Simulation summary

| crystal | space group | functional | result | measured |
|---|---|---|---|---|
| Ba$_{2}$CdPuO$_{6}$ | P2$_{1}$/c | r2SCAN meta-GGA | E$_{hull}$ 0.0 meV atom⁻¹; cohesive energy per atom 5.25 eV per atom; mass per unit volume 7.64 g/cc; formation energy with SOC -2.758 eV per atom | - |
| CsLi$_{4}$NbO$_{5}$ | P$\bar{1}$ | r2SCAN meta-GGA | E$_{hull}$ 0.0 meV atom⁻¹; cohesive energy per atom 4.91 eV per atom; mass per unit volume 4.06 g/cc | - |
| K3BiO4 | P-1 | r2SCAN meta-GGA | E$_{hull}$ 0.0 meV atom⁻¹; cohesive energy per atom 3.46 eV per atom; mass per unit volume 4.28 g/cc; formation energy with SOC -1.383 eV per atom | - |
| C12H12N2O5 | P-1 | r2SCAN+rVV10 | E$_{hull}$ 384 meV atom⁻¹; cohesive energy per atom 4.85 eV per atom; mass per unit volume 1.54 g/cc | - |
| LaSc(AsO4)2 | P-3m1 | r2SCAN meta-GGA | E$_{hull}$ 85 meV atom⁻¹; cohesive energy per atom 5.49 eV per atom; mass per unit volume 4.36 g/cc | - |
| BiIn$_{2}$GaI$_{6}$ | R3 | r2SCAN+rVV10 | E$_{hull}$ 97 meV atom⁻¹; cohesive energy per atom 2.38 eV per atom; mass per unit volume 4.94 g/cc; formation energy with SOC -0.382 eV per atom | - |
| Rb3PaS4 | Cmmm | r2SCAN+rVV10 | E$_{hull}$ 43 meV atom⁻¹; cohesive energy per atom 4.38 eV per atom; mass per unit volume 4.10 g/cc; formation energy with SOC -1.683 eV per atom | - |
| CrF4 | C2/c | r2SCAN+U+rVV10 | E$_{hull}$ 0.0 meV atom⁻¹; mass per unit volume 3.64 g/cc | CrF4 (amorphous): density = 2.89 g/cm³ |
| TiBr$_{4}$ | P2$_{1}$/c | r2SCAN+rVV10 | E$_{hull}$ 0.0 meV atom⁻¹; cohesive energy per atom 3.50 eV per atom; mass per unit volume 3.59 g/cc | density = 3.33 g/cm³ (monoclinic); TiBr4 (Pa-3): cohesive energy = 3.13 eV per atom (heats of formation) |
| HgAu$_{2}$F$_{8}$ | P4/mcc | r2SCAN meta-GGA | E$_{hull}$ 0.0 meV atom⁻¹; cohesive energy per atom 2.65 eV per atom; mass per unit volume 7.08 g/cc; formation energy with SOC -1.357 eV per atom | - |
| C16H13Br2NO | P21/m | r2SCAN+rVV10 | E$_{hull}$ 232 meV atom⁻¹; cohesive energy per atom 5.04 eV per atom; mass per unit volume 1.94 g/cc | - |
| Sr$_{2}$CeZrO$_{6}$ | P2$_{1}$/c | r2SCAN meta-GGA | E$_{hull}$ 23 meV atom⁻¹; cohesive energy per atom 6.53 eV per atom; mass per unit volume 5.60 g/cc | - |
| ilmenite-type LiNbO$_{3}$ | R$\bar{3}$ | r2SCAN meta-GGA | E$_{hull}$ 31 meV atom⁻¹; cohesive energy per atom 6.07 eV per atom; mass per unit volume 4.41 g/cc | LiNbO3 (R3c): density = 4.64 g/cm³ (298 K) |
| Tl$_{2}$Ag$_{2}$PaSe$_{4}$ | C2/m | r2SCAN+rVV10 | E$_{hull}$ 0.0 meV atom⁻¹; cohesive energy per atom 3.99 eV per atom; mass per unit volume 8.28 g/cc; formation energy with SOC -0.764 eV per atom | - |